Simulation summary

Crystal, Symmetry, Method, Result
triclinic C15H15NO2, "P-1, triclinic", r²SCAN+rVV10, single-crystal elastic constant C45 5.5 GPa; single-crystal elastic constant C46 3.6 GPa; single-crystal elastic constant C56 3.1 GPa
monoclinic BaSr2CaS4, "P2/m, monoclinic", r²SCAN+rVV10, single-crystal elastic constant C46 11.9 GPa
rhombohedral Ni2AuSn4, "R-3m, rhombohedral", r2SCAN, single-crystal elastic constant C11 156 GPa; single-crystal elastic constant C12 76.7 GPa; single-crystal elastic constant C13 65.3 GPa; single-crystal elastic constant C33 179 GPa; single-crystal elastic constant C44 44.2 GPa; single-crystal elastic constant C14 -10.6 GPa
BaNb2O4, Pbcm, r2SCAN, single-crystal elastic constant C44 17.9 GPa; single-crystal elastic constant C55 110 GPa; single-crystal elastic constant C66 46.0 GPa
orthorhombic Cr8P5, "Amm2, orthorhombic", r2SCAN, single-crystal elastic constant C44 61.0 GPa; single-crystal elastic constant C55 92.7 GPa; single-crystal elastic constant C66 70.7 GPa
C9H12OS5, P-1, r²SCAN+rVV10, single-crystal elastic constant C11 30.6 GPa; single-crystal elastic constant C12 8.9 GPa; single-crystal elastic constant C13 7.1 GPa; single-crystal elastic constant C22 14.7 GPa; single-crystal elastic constant C23 9.0 GPa; single-crystal elastic constant C33 21.1 GPa
hexagonal CaC18, "P-62m, hexagonal", r²SCAN+rVV10, single-crystal elastic constant C11 956 GPa; single-crystal elastic constant C12 133 GPa; single-crystal elastic constant C13 8.2 GPa; single-crystal elastic constant C33 58.4 GPa; single-crystal elastic constant C44 1.8 GPa
hexagonal ruthenium, "P6_3/mmc, hexagonal", r2SCAN, single-crystal elastic constant C11 618 GPa; single-crystal elastic constant C12 202 GPa; single-crystal elastic constant C13 180 GPa; single-crystal elastic constant C33 666 GPa; single-crystal elastic constant C44 177 GPa
BiAsO3, P21/c, r²SCAN+rVV10, single-crystal elastic constant C46 -7.3 GPa
monoclinic Sc6SbAs2Te3, "C2/m, monoclinic", r2SCAN, single-crystal elastic constant C44 69.8 GPa; single-crystal elastic constant C55 41.9 GPa; single-crystal elastic constant C66 38.0 GPa; single-crystal elastic constant C15 12.1 GPa; single-crystal elastic constant C25 -6.4 GPa; single-crystal elastic constant C35 -4.9 GPa
Y8CuZn2, C2/m, r2SCAN, single-crystal elastic constant C11 82.9 GPa; single-crystal elastic constant C12 34.1 GPa; single-crystal elastic constant C13 37.0 GPa; single-crystal elastic constant C22 83.4 GPa; single-crystal elastic constant C23 35.6 GPa; single-crystal elastic constant C33 77.8 GPa
Fe2Pd6Ag, C2/m, r2SCAN, single-crystal elastic constant C44 82.6 GPa; single-crystal elastic constant C55 52.0 GPa; single-crystal elastic constant C66 64.8 GPa; single-crystal elastic constant C15 28.2 GPa; single-crystal elastic constant C25 3.1 GPa; single-crystal elastic constant C35 -27.2 GPa
cubic barium hexafluorotitanate, "Fm-3m, cubic", r2SCAN, single-crystal elastic constant C11 113 GPa; single-crystal elastic constant C12 9.9 GPa; single-crystal elastic constant C44 4.2 GPa
orthorhombic PtSnS3, "Pnma, orthorhombic", r²SCAN+rVV10, single-crystal elastic constant C44 23.3 GPa; single-crystal elastic constant C55 28.4 GPa; single-crystal elastic constant C66 46.7 GPa
tetragonal Ta3Ge2, "P4/mbm, tetragonal", r2SCAN, single-crystal elastic constant C11 305 GPa; single-crystal elastic constant C12 164 GPa; single-crystal elastic constant C13 152 GPa; single-crystal elastic constant C33 293 GPa; single-crystal elastic constant C44 127 GPa; single-crystal elastic constant C66 103 GPa
rhombohedral BiGa3(BO3)4, "R32, rhombohedral", r2SCAN, single-crystal elastic constant C11 363 GPa; single-crystal elastic constant C12 205 GPa; single-crystal elastic constant C13 112 GPa; single-crystal elastic constant C33 230 GPa; single-crystal elastic constant C44 59.4 GPa; single-crystal elastic constant C14 13.8 GPa
orthorhombic La2Mg4RhIr, "Amm2, orthorhombic", r2SCAN, single-crystal elastic constant C44 9.0 GPa; single-crystal elastic constant C55 32.7 GPa; single-crystal elastic constant C66 49.9 GPa
Y2HfN3, Immm, r2SCAN, single-crystal elastic constant C44 143 GPa; single-crystal elastic constant C55 165 GPa; single-crystal elastic constant C66 146 GPa
monoclinic lanthanum(III) tungstate, "C2/c, monoclinic", r2SCAN, single-crystal elastic constant C11 112 GPa; single-crystal elastic constant C12 33.1 GPa; single-crystal elastic constant C13 42.1 GPa; single-crystal elastic constant C22 104 GPa; single-crystal elastic constant C23 44.3 GPa; single-crystal elastic constant C33 110 GPa
orthorhombic HgCd2SeS2, "Cmc2_1, orthorhombic", r²SCAN+rVV10 and r²SCAN, single-crystal elastic constant C11 79.9 GPa; single-crystal elastic constant C12 52.5 GPa; single-crystal elastic constant C13 45.0 GPa; single-crystal elastic constant C22 79.5 GPa; single-crystal elastic constant C23 45.0 GPa; single-crystal elastic constant C33 91.6 GPa
AgMnInTe3, Cm, r²SCAN+rVV10, single-crystal elastic constant C11 65.5 GPa; single-crystal elastic constant C12 29.9 GPa; single-crystal elastic constant C13 33.4 GPa; single-crystal elastic constant C22 62.8 GPa; single-crystal elastic constant C23 36.5 GPa; single-crystal elastic constant C33 61.1 GPa
orthorhombic zirconium digermanide, "Cmcm, orthorhombic", r2SCAN, single-crystal elastic constant C44 79.3 GPa; single-crystal elastic constant C55 107 GPa; single-crystal elastic constant C66 76.4 GPa
monoclinic C2H7FeO8P, "P2_1/c, monoclinic", r²SCAN+U+rVV10, single-crystal elastic constant C11 76.9 GPa; single-crystal elastic constant C12 23.9 GPa; single-crystal elastic constant C13 28.7 GPa; single-crystal elastic constant C22 104 GPa; single-crystal elastic constant C23 42.5 GPa; single-crystal elastic constant C33 83.8 GPa
orthorhombic Ag2GeS3, "Cmc2_1, orthorhombic", r2SCAN, single-crystal elastic constant C44 12.3 GPa; single-crystal elastic constant C55 14.2 GPa; single-crystal elastic constant C66 13.7 GPa